Computed values

Calculations on GeC3 [P-4m2] with PBEsol yield a unit cell volume of 34.26 Å³ and a number of atoms in the cell of 4.